- BaSi on SiGe(110): r2SCAN with HSE06 band edges Schottky barrier to the conduction band 0.69 eV, Schottky barrier to the valence band 0.35 eV